vdW-DF3-opt1 gives Cd3Hg3S2Te4 (P3m1) a unit-cell volume (Z = 1) of 380.8 Å³ and a volume per atom of 31.74 Å³.

PBEsol gives La₃ZrIr₂Rh₂ (P4mm) a volume of the unit cell (8 atoms) of 166.5 Å³.

r2SCAN+rVV10 predicts that NaH3Se2O6 (P21/c) has a volume of the conventional unit cell of 274.3 Å³ and a number of formula units Z of 2.

vdW-DF3-opt2 predicts that Cd₄Cu₄As₃P (I4mm) has a unit-cell volume of 424.5 Å³ and a number of formula units Z of 2.

r²SCAN gives Cr2TiHf2N5 (Imm2) a volume of the conventional unit cell (Z = 2) of 204.5 Å³ and a volume per atom of 10.23 Å³.

PW91 gives TiGe (F-43m) a unit cell volume of 200.7 Å³ and a number of formula units Z of 4.

r²SCAN predicts that SrAu₈Zn₄ (I4/mmm) has a conventional cell volume of 462.3 Å³ and a number of atoms in the cell of 26.

PBE gives BaZr(BO₃)₂ (R-3c) a cell volume (hexagonal axes) of 809.4 Å³, a number of formula units Z of 6 and a volume per atom of 13.49 Å³.

rev-vdW-DF2 gives PtAlIn (P4/nmm) a volume of the unit cell (Z = 2) of 119.3 Å³ and a volume per atom of 19.88 Å³.

r²SCAN gives elpasolite Rb₂NaScF₆ a unit-cell volume (40 atoms) of 628.2 Å³.

r²SCAN gives Cr₂Te₃ (P-31c) a unit cell volume (20 atoms) of 514.8 Å³.

PET-OMat-S (machine-learned potential) predicts that SrIrZn (P-6m2) has a volume of the conventional unit cell (Z = 1) of 70.47 Å³.

PBE gives Li₂Tl (Cmcm) a volume of the unit cell of 233.4 Å³ and a number of formula units Z of 4.

PBE gives ordered Sc₀.₅Ga₀.₅N (P4/mmm) a unit-cell volume of 43.19 Å³, a number of atoms in the cell of 4 and a volume per atom of 10.80 Å³.

r²SCAN predicts that NbCoGe (F-43m) has a unit cell volume (12 atoms) of 182.3 Å³ and a volume per atom of 15.19 Å³.

MACE-MPA-0 (machine-learned potential) predicts that YSc₂GaN₄ (I4/mmm) has a cell volume V (Z = 2) of 191.0 Å³.